- SrBiO$_{2}$(NO$_{3}$) in Cm: r2SCAN meta-GGA vibrational entropy S$_{vib}$ at T = 50 K 27.2 J/(mol K), vibrational entropy S$_{vib}$ at T = 100 K 72.8 J/(mol K), vibrational entropy S$_{vib}$ at T = 200 K 144.8 J/(mol K), vibrational entropy S$_{vib}$ at T = 298 K 198.4 J/(mol K), vibrational entropy S$_{vib}$ at T = 600 K 311.2 J/(mol K), vibrational entropy S$_{vib}$ at T = 1000 K 404.8 J/(mol K)
- MnOsSi2 in P21: PBEsol+DMFT Sommerfeld coefficient 17.920 mJ/(mol K²)
- Sc$_{3}$Zr$_{2}$Ag$_{3}$ in Immm: r2SCAN meta-GGA convex hull distance ΔE$_{hull}$ 52 meV per atom, cohesive energy 4.16 eV/atom, total DOS at the Fermi energy 0.96 per eV per atom, band-structure Sommerfeld coefficient γ$_{band}$ 18.16 mJ/(mol K²), calculated density 6.37 g/cm3
- La$_{2}$Pt$_{6}$As in C2/m: r2SCAN meta-GGA convex hull distance ΔE$_{hull}$ 92 meV per atom, cohesive energy 5.94 eV/atom, total DOS at the Fermi energy 0.37 per eV per atom, band-structure Sommerfeld coefficient γ$_{band}$ 7.83 mJ/(mol K²), calculated density 14.64 g/cm3, formation energy with SOC -0.917 eV/atom
- a-Al$_{18.7}$Si$_{9}$Zr$_{5.2}$Hf$_{4.5}$O$_{57}$N$_{5.6}$: r2SCAN+rVV10 (remark: a learned potential made the glass) S$_{vib}$(300 K) 1.82 k_B per atom, zero-point energy (ZPE) 88.5 meV per atom
- K$_{2}$MnSe$_{2}$ in Ibam: r2SCAN+rVV10, quasi-harmonic to first order, at constant pressure, with the electrons' part, if any C$_{P}$ (r²SCAN, T = 300 K) 123.0 J/(mol K)
- NiHfAs$_{2}$(100) surface in P4/nmm, 7.6 Å thick film: PBEsol+DMFT Sommerfeld coefficient 7.416 mJ/(mol K²)
- Sr$_{2}$Ca in Cmcm: r2SCAN meta-GGA cohesive energy 1.90 eV/atom, total DOS at the Fermi energy 0.44 per eV per atom, band-structure Sommerfeld coefficient γ$_{band}$ 3.15 mJ/(mol K²), calculated density 2.30 g/cm3
- Mg$_{14}$HfSb in Amm2: r2SCAN meta-GGA convex hull distance ΔE$_{hull}$ 92 meV per atom, cohesive energy 2.06 eV/atom, total DOS at the Fermi energy 0.46 per eV per atom, band-structure Sommerfeld coefficient γ$_{band}$ 17.6 mJ/(mol K²), calculated density 2.99 g/cm3, formation energy with SOC -0.005 eV/atom
- TaVGe in P4/nmm: PBEsol+DMFT Sommerfeld coefficient 4.404 mJ/(mol K²)
- LaPt2In3 in P6/mmm: r2SCAN meta-GGA convex hull distance ΔE$_{hull}$ 133 meV per atom, cohesive energy 4.48 eV/atom, total DOS at the Fermi energy 0.42 per eV per atom, band-structure Sommerfeld coefficient γ$_{band}$ 6.00 mJ/(mol K²), calculated density 10.88 g/cm3, formation energy with SOC -0.710 eV/atom
- Ru$_{2}$TaIn in Fm$\bar{3}$m: r2SCAN meta-GGA convex hull distance ΔE$_{hull}$ 0.0 meV per atom, cohesive energy 6.17 eV/atom, total DOS at the Fermi energy 0.04 per eV per atom, band-structure Sommerfeld coefficient γ$_{band}$ 0.40 mJ/(mol K²), calculated density 13.04 g/cm3, formation energy with SOC -0.436 eV/atom
- Cu$_{4}$Au$_{2}$Al in I4/mmm: r2SCAN meta-GGA convex hull distance ΔE$_{hull}$ 65 meV per atom, cohesive energy 3.81 eV/atom, total DOS at the Fermi energy 0.28 per eV per atom, band-structure Sommerfeld coefficient γ$_{band}$ 4.69 mJ/(mol K²), calculated density 10.89 g/cm3, formation energy with SOC -0.107 eV/atom
- La$_{4}$OsRhCl$_{2}$ in P2/m: r2SCAN+rVV10 convex hull distance ΔE$_{hull}$ 0.0 meV per atom, cohesive energy 5.53 eV/atom, total DOS at the Fermi energy 0.40 per eV per atom, band-structure Sommerfeld coefficient γ$_{band}$ 7.44 mJ/(mol K²), calculated density 6.91 g/cm3, formation energy with SOC -1.266 eV/atom
- SrSb$_{2}$ in Pnma: r2SCAN+rVV10 convex hull distance ΔE$_{hull}$ 0.0 meV per atom, cohesive energy 3.33 eV/atom, total DOS at the Fermi energy 0.13 per eV per atom, band-structure Sommerfeld coefficient γ$_{band}$ 0.93 mJ/(mol K²), calculated density 5.73 g/cm3, formation energy with SOC -0.816 eV/atom
- CrPt$_{5}$As in P4/mmm: r2SCAN meta-GGA convex hull distance ΔE$_{hull}$ 18 meV per atom, cohesive energy 5.28 eV/atom, total DOS at the Fermi energy 0.80 per eV per atom, band-structure Sommerfeld coefficient γ$_{band}$ 13.23 mJ/(mol K²), calculated density 16.6 g/cm3, formation energy with SOC -0.279 eV/atom
- ZrPd$_{4}$Au$_{4}$ in I4/mmm: r2SCAN meta-GGA convex hull distance ΔE$_{hull}$ 20 meV per atom, cohesive energy 4.39 eV/atom, total DOS at the Fermi energy 0.23 per eV per atom, band-structure Sommerfeld coefficient γ$_{band}$ 4.86 mJ/(mol K²), calculated density 14.51 g/cm3, formation energy with SOC -0.427 eV/atom
- PdInSb in F$\bar{4}$3m: r2SCAN meta-GGA convex hull distance ΔE$_{hull}$ 34 meV per atom, cohesive energy 3.42 eV/atom, total DOS at the Fermi energy 0.32 per eV per atom, band-structure Sommerfeld coefficient γ$_{band}$ 2.25 mJ/(mol K²), calculated density 8.40 g/cm3, formation energy with SOC -0.398 eV/atom
- Pd4Au in C2/m: PBEsol+DMFT Sommerfeld coefficient 21.880 mJ/(mol K²)
- Y$_{2}$Pt$_{4}$AuGa$_{3}$ in P$\bar{4}$m2: r2SCAN meta-GGA convex hull distance ΔE$_{hull}$ 63 meV per atom, cohesive energy 5.25 eV/atom, total DOS at the Fermi energy 0.39 per eV per atom, band-structure Sommerfeld coefficient γ$_{band}$ 9.1 mJ/(mol K²), calculated density 12.16 g/cm3, formation energy with SOC -0.941 eV/atom
- MoRu$_{2}$, (0001)-oriented slab, slab thickness of about 13 Å: PBEsol+DMFT Sommerfeld coefficient 7.794 mJ/(mol K²)
- Zr$_{4}$SnSi in P4/mcc: r2SCAN meta-GGA convex hull distance ΔE$_{hull}$ 63 meV per atom, cohesive energy 5.77 eV/atom, total DOS at the Fermi energy 0.45 per eV per atom, band-structure Sommerfeld coefficient γ$_{band}$ 6.30 mJ/(mol K²), calculated density 6.69 g/cm3, formation energy with SOC -0.654 eV/atom
- Pt (platinum): PBEsol+SOC London penetration length 32 nm, superconducting coherence length 780 nm, γ (with electron-phonon mass enhancement) 5.9 mJ/(K² mol of formula units), electronic density of states N(E$_{F}$) for both spin directions 1.72 per eV per atom, Drude plasma frequency 7.6 eV, v$_{F}$,rms 0.44 ×10⁶ m/s [lab value: Sommerfeld coefficient = 6.7 mJ/(mol K²) (calorimetry), plasma energy = 5.1 eV]
- Hf$_{2}$Mo$_{3}$Pt in R$\bar{3}$m: PBEsol+DMFT Sommerfeld coefficient 14.718 mJ/(mol K²)
- Cs$_{3}$In$_{2}$Br$_{9}$ in P6$_{3}$/mmc: r2SCAN+rVV10 vibrational entropy S$_{vib}$ at T = 50 K 172 J/(mol K), vibrational entropy S$_{vib}$ at T = 100 K 353 J/(mol K), vibrational entropy S$_{vib}$ at T = 200 K 573 J/(mol K), vibrational entropy S$_{vib}$ at T = 298 K 708 J/(mol K), vibrational entropy S$_{vib}$ at T = 600 K 949 J/(mol K), vibrational entropy S$_{vib}$ at T = 1000 K 1127 J/(mol K)
- BaMn$_{2}$O(PO$_{4}$)$_{2}$ in Pnma: a learned potential, quasi-harmonic to first order, at constant pressure, without any electrons' part, on a structure that the potential relaxed and DFT didn't molar heat capacity C$_{p}$ at 300 K using a machine-learning force field 238 J/(mol K)
- Ir$_{2}$CoGe$_{4}$ in C2/m: PBEsol+DMFT Sommerfeld coefficient 8.687 mJ/(mol K²)
- Tl$_{2}$CrPaSe$_{4}$ in P2/m: r2SCAN+rVV10 convex hull distance ΔE$_{hull}$ 43 meV per atom, cohesive energy 4.21 eV/atom, total DOS at the Fermi energy 0.29 per eV per atom, band-structure Sommerfeld coefficient γ$_{band}$ 5.52 mJ/(mol K²), calculated density 7.82 g/cm3, formation energy with SOC -0.918 eV/atom
- BaAgInGe$_{2}$ in I$\bar{4}$m2: r2SCAN meta-GGA convex hull distance ΔE$_{hull}$ 36 meV per atom, cohesive energy 3.40 eV/atom, total DOS at the Fermi energy 0.20 per eV per atom, band-structure Sommerfeld coefficient γ$_{band}$ 2.40 mJ/(mol K²), calculated density 6.82 g/cm3
- Nb$_{6}$CoAs$_{2}$ in P$\bar{6}$2m: r2SCAN meta-GGA convex hull distance ΔE$_{hull}$ 48 meV per atom, cohesive energy 5.87 eV/atom, total DOS at the Fermi energy 0.83 per eV per atom, band-structure Sommerfeld coefficient γ$_{band}$ 17.55 mJ/(mol K²), calculated density 8.55 g/cm3
- Mg5Sb4 in Cmce: r2SCAN meta-GGA convex hull distance ΔE$_{hull}$ 158 meV per atom, cohesive energy 2.40 eV/atom, total DOS at the Fermi energy 0.21 per eV per atom, band-structure Sommerfeld coefficient γ$_{band}$ 4.50 mJ/(mol K²), calculated density 4.52 g/cm3, formation energy with SOC -0.321 eV/atom
- Rb$_{2}$Cu$_{2}$AuBr$_{6}$ in C2/m: r2SCAN+rVV10 convex hull distance ΔE$_{hull}$ 86 meV per atom, cohesive energy 2.94 eV/atom, total DOS at the Fermi energy 0.22 per eV per atom, band-structure Sommerfeld coefficient γ$_{band}$ 5.6 mJ/(mol K²), calculated density 4.90 g/cm3, formation energy with SOC -0.881 eV/atom